Simulation summary

formula	theory	remark	result
amorphous Si5Se95	r²SCAN+rVV10	a learned potential made the glass	harmonic phonon specific heat at 100 K 0.230 J/g·K; harmonic phonon specific heat at 150 K 0.270 J/g·K; harmonic phonon specific heat at 200 K 0.290 J/g·K; harmonic phonon specific heat at 250 K 0.302 J/g·K; harmonic phonon specific heat at 300 K 0.309 J/g·K; harmonic phonon specific heat at 400 K 0.316 J/g·K
a-HfO2–La2O3–SiO2 (68.7 mol% HfO2, 22.7 mol% La2O3, 8.6 mol% SiO2)	r²SCAN+rVV10	a learned potential made the glass	harmonic phonon specific heat at 100 K 0.138 J/g·K; harmonic phonon specific heat at 150 K 0.198 J/g·K; harmonic phonon specific heat at 200 K 0.243 J/g·K; harmonic phonon specific heat at 250 K 0.276 J/g·K; harmonic phonon specific heat at 300 K 0.300 J/g·K; harmonic phonon specific heat at 400 K 0.330 J/g·K
a-SiO2-Al2O3-MgO (molar ratio 88.4:5.3:6.3)	r²SCAN+rVV10	a learned potential made the glass	harmonic phonon specific heat at 100 K 0.265 J/g·K; harmonic phonon specific heat at 150 K 0.418 J/g·K; harmonic phonon specific heat at 200 K 0.548 J/g·K; harmonic phonon specific heat at 250 K 0.656 J/g·K; harmonic phonon specific heat at 300 K 0.747 J/g·K; harmonic phonon specific heat at 400 K 0.885 J/g·K
amorphous As50In10Ge8Se32	r²SCAN+rVV10	a learned potential made the glass	harmonic phonon specific heat at 500 K 0.306 J/g·K; harmonic phonon specific heat at 600 K 0.308 J/g·K
a-Si0.61Mg0.23B0.16O0.73N0.64	r²SCAN+rVV10	a learned potential made the glass	harmonic phonon specific heat at 500 K 1.02 J/g·K; harmonic phonon specific heat at 600 K 1.09 J/g·K
a-SiO2–HfO2–PbO (57 mol% SiO2, 29 mol% HfO2, 14 mol% PbO)	r²SCAN+rVV10	a learned potential made the glass	harmonic phonon specific heat at 100 K 0.161 J/g·K; harmonic phonon specific heat at 150 K 0.233 J/g·K; harmonic phonon specific heat at 200 K 0.292 J/g·K; harmonic phonon specific heat at 250 K 0.339 J/g·K; harmonic phonon specific heat at 300 K 0.377 J/g·K; harmonic phonon specific heat at 400 K 0.432 J/g·K
amorphous Sb25Ag5Se50Te20	r²SCAN+rVV10	a learned potential made the glass	harmonic phonon specific heat at 500 K 0.245 J/g·K; harmonic phonon specific heat at 600 K 0.245 J/g·K
a-SnO2-ZnO (molar ratio 61:39)	r²SCAN+rVV10	a learned potential made the glass	harmonic phonon specific heat at 500 K 0.474 J/g·K; harmonic phonon specific heat at 600 K 0.488 J/g·K
W67Ni33 metallic glass	r²SCAN	a learned potential made the glass; some cells are partly ordered	harmonic phonon specific heat at 500 K 0.172 J/g·K; harmonic phonon specific heat at 600 K 0.173 J/g·K
amorphous Si90Sr10 oxide	r²SCAN+rVV10	a learned potential made the glass	harmonic phonon specific heat at 100 K 0.258 J/g·K; harmonic phonon specific heat at 150 K 0.393 J/g·K; harmonic phonon specific heat at 200 K 0.507 J/g·K; harmonic phonon specific heat at 250 K 0.601 J/g·K; harmonic phonon specific heat at 300 K 0.681 J/g·K; harmonic phonon specific heat at 400 K 0.803 J/g·K
amorphous Si oxynitride with 48% N	r²SCAN+rVV10	a learned potential made the glass	harmonic phonon specific heat at 500 K 0.963 J/g·K; harmonic phonon specific heat at 600 K 1.03 J/g·K
Co81Hf10Zr9 metallic glass	r²SCAN	a learned potential made the glass	harmonic phonon specific heat at 500 K 0.329 J/g·K; harmonic phonon specific heat at 600 K 0.332 J/g·K